Calculated properties

Formula & Space group & Functional & Average total dielectric constant (electronic + ionic) & Mean energy ⟨ħω⟩ of the polar phonon modes [meV] & Mean phonon frequency [meV] \\
\hline
ordered Mg₀.₂₅Cd₀.₇₅Te & I4̄2m, no. 121 & DFT (r2SCAN) & 9.5 & 22 & 14 \\